First-principles data

- CsSnF₂Br (space group Cm, #8), -1.5% uniaxial strain along [010]: DFT-HSE06 calculated minimum vertical band gap 3.793 eV
- InAl3P2As2 (space group Cm): N12-SX calculated minimum vertical band gap 2.617 eV